First-principles data

compound	space group	system	functional	remark	result
AuAg4	I4/mmm	-	r²SCAN	-	electronic DOS in a window of about ±0.2 eV centered on the Fermi energy 0.239 states/eV per atom
Mn6O	No. 162	-	TM	-	electronic DOS in a window of about ±0.2 eV centered on the Fermi energy 1.114 states/eV per atom
L12 TaIr3	No. 221	at 2 GPa	PBEsol	-	electronic DOS in a window of about ±0.2 eV centered on the Fermi energy 0.361 states/eV per atom; average band velocity magnitude at EF 6.148 10⁵ m/s
NbMoS4	-	2D form, +4% biaxial strain in its plane	LDA	-	electronic DOS in a window of about ±0.2 eV centered on the Fermi energy 0.450 states/eV per atom
SrScSb	No. 129	-	r²SCAN+SOC	-	electronic DOS in a window of about ±0.2 eV centered on the Fermi energy 0.946 states/eV per atom
Ag2Pt5Cu	No. 139	-	HSE06	doubtful: the k-mesh, or the interpolation on it, may be too coarse	electronic DOS in a window of about ±0.2 eV centered on the Fermi energy 0.384 states/eV per atom
palladium monosilicide (PdSi)	No. 198	-	PBEsol	-	electronic DOS in a window of about ±0.2 eV centered on the Fermi energy 0.345 states/eV per atom
Bi2AsSeCl	No. 119	at 1 GPa	TPSS	-	electronic DOS in a window of about ±0.2 eV centered on the Fermi energy 0.098 states/eV per atom